OFR2 run on PdLaGe2Si [I4mm], (100) biaxial strain, ε = -2% (remark: doubtful) finished: energy relative to the unstrained cell = 7.559 meV/atom
PET-OMat-S (machine-learned potential) run on Mo7W5 [P2/m], (001) biaxial strain, ε = +2% finished: energy relative to the unstrained cell = 17.39 meV/atom, mean in-plane stress, positive in tension = 8.567 GPa
TPSS run on ordered Sn0.25Si0.25Ge0.5 [Pmm2], -2.4% uniaxial strain parallel to [100] finished: energy relative to the unstrained cell = 4.154 meV/atom, uniaxial stress, positive in tension = -2.394 GPa
PET-MAD-S 1.6 (machine-learned potential) run on Mg2ZnO3 [Immm], +1.2% shear strain between [010] and [100] finished: energy relative to the unstrained cell = 0.568 meV/atom, shear stress = 1.591 GPa
HISS+SOC run on ordered Ta0.5Nb0.5As2 [Cm], -1.5% uniaxial strain parallel to [001] finished: energy relative to the unstrained cell = 3.606 meV/atom, uniaxial stress, positive in tension = -4.386 GPa
DFT (r2SCAN) run on ordered Rb0.5K0.5HSO3 [P1], -1.5% uniaxial strain parallel to [001] finished: energy relative to the unstrained cell = 0.448 meV/atom, uniaxial stress, positive in tension = -0.449 GPa
DFT (PBEsol) run on NiCoTi2Si2 [R3m], +3% (0001) biaxial strain, out-of-plane dimension fixed finished: energy relative to the unstrained cell = 25.76 meV/atom, mean in-plane stress, positive in tension = 9.012 GPa
PET-OMAD-S (machine-learned potential) run on Ga2S2Te [I41md], -3% uniaxial strain along [100] finished: energy relative to the unstrained cell = 3.612 meV/atom, uniaxial stress, positive in tension = -1.230 GPa
DFT (PBEsol) run on ordered Mg0.75Hg0.25Se [P-43m], (111) biaxial strain, ε = +0.8% finished: energy relative to the unstrained cell = 0.838 meV/atom, mean in-plane stress, positive in tension = 0.641 GPa
rigid-ion Morse (force field) run on Zn2SiO4 [I-42m], +0.5% uniaxial strain along [001] finished: energy relative to the unstrained cell = 0.029 meV/atom, uniaxial stress, positive in tension = 0.152 GPa
DFT (PBEsol) run on CaFe2O4-type strontium indate, +1.2% uniaxial strain parallel to [001] finished: energy relative to the unstrained cell = 1.040 meV/atom, uniaxial stress, positive in tension = 2.110 GPa
BKS (force field) run on moganite (silica), +3% uniaxial strain parallel to [100] (remark: doubtful) finished: energy relative to the unstrained cell = 3.981 meV/atom, uniaxial stress, positive in tension = 3.584 GPa
AM05 run on AlCuMg2Se4 [I-42m], (100) biaxial strain, ε = +1.5% finished: energy relative to the unstrained cell = 1.858 meV/atom, mean in-plane stress, positive in tension = 0.837 GPa
r2SCAN+D4 run on Sb4Te3 [R-3m], -1.5% uniaxial strain parallel to [11-20] finished: energy relative to the unstrained cell = 1.122 meV/atom, uniaxial stress, positive in tension = -0.743 GPa
DFT (PBEsol) run on ζ′-SnAu5, +4.5% [0001]/[1-100] shear strain (remark: doubtful) finished: energy relative to the unstrained cell = 3.942 meV/atom
PET-OMat-S (machine-learned potential) run on ordered In0.25Ga0.75As0.5Sb0.5 [R3m], (11-20) biaxial strain, ε = -3% finished: energy relative to the unstrained cell = 15.38 meV/atom, mean in-plane stress, positive in tension = -2.942 GPa
DFT (PBEsol) run on CdB2PbO6 [R-3], (10-10) biaxial strain, ε = -1.2% finished: energy relative to the unstrained cell = 1.915 meV/atom, mean in-plane stress, positive in tension = -2.277 GPa
rev-vdW-DF2 run on Sn2WMoS8 [P3m1], -0.5% uniaxial strain along [1-100] (remark: doubtful: the cells may differ in a second way, such as a distortion that only some of them made, so their differences needn't come from the stated change) finished: energy relative to the unstrained cell = -0.155 meV/atom
PET-MAD-S 1.6+D3(BJ) (machine-learned potential) run on Rb2ZrCl6 [R-3], +2.4% biaxial strain in the (11-20) plane finished: energy relative to the unstrained cell = 2.289 meV/atom, mean in-plane stress, positive in tension = 0.539 GPa
r2SCAN+rVV10 run on wolframite-type indium vanadate [P2/c], +3% (001) biaxial strain, out-of-plane dimension fixed finished: energy relative to the unstrained cell = 22.96 meV/atom, mean in-plane stress, positive in tension = 10.30 GPa
DFT (r2SCAN) run on tetragonal calcium titanate, -0.75% uniaxial strain parallel to [110] finished: energy relative to the unstrained cell = 0.588 meV/atom, uniaxial stress, positive in tension = -2.274 GPa
BEEF-vdW run on Bi2In2Se5 [P-3m1], (0001) biaxial strain, ε = -1.5% finished: energy relative to the unstrained cell = 2.522 meV/atom, mean in-plane stress, positive in tension = -0.893 GPa